First-principles data

According to r²SCAN+rVV10, Sb2Te2S in R-3m, No. 166 (T/K = 300) has a median heat-carrier speed in the most thermally conductive direction of 1.4 km/s and a median phonon lifetime (heat-carrying modes, κ_max direction) of 9.1 ps.

According to r²SCAN+rVV10, CrBa5N5 in C2/m, No. 12 (T/K = 300) has a κ-weighted median phonon group velocity for transport along the least conductive direction of 1.1 km/s and a median lifetime of phonons carrying heat along the worst-conducting direction of 36 ps.

At the DFT-r2SCAN level, NbMg2LaN4 in Pmn2_1, No. 31 (T/K = 300) shows a median heat-carrier speed in the most thermally conductive direction of 2.9 km/s and a median phonon lifetime (heat-carrying modes, κ_max direction) of 31 ps.

At the DFT-r2SCAN level, Y3NS3 in Pnma (at 600 K) shows a median heat-carrier speed in the most thermally conductive direction of 1.9 km/s and a median phonon lifetime (heat-carrying modes, κ_max direction) of 2.3 ps.

At the r²SCAN+U level, MnMgTeO6 in P-31c, No. 163 (T/K = 300) shows a median heat-carrier speed in the most thermally conductive direction of 3.2 km/s and a median phonon lifetime (heat-carrying modes, κ_max direction) of 11 ps.

At the DFT-r2SCAN level, SmRbO2 in R-3m, No. 166 (T/K = 600) shows a κ-weighted median phonon group velocity for transport along the least conductive direction of 1.8 km/s and a median lifetime of phonons carrying heat along the worst-conducting direction of 5.1 ps.

At the DFT-r2SCAN level, Li3FeN2 in Ibam (at 600 K) shows a median heat-carrier speed in the most thermally conductive direction of 5.3 km/s and a median phonon lifetime (heat-carrying modes, κ_max direction) of 0.92 ps.

At the r²SCAN+rVV10 level, PtSe2F in P-1, No. 2 (T/K = 300) shows a κ-weighted median phonon group velocity for transport along the least conductive direction of 0.86 km/s and a median lifetime of phonons carrying heat along the worst-conducting direction of 22 ps.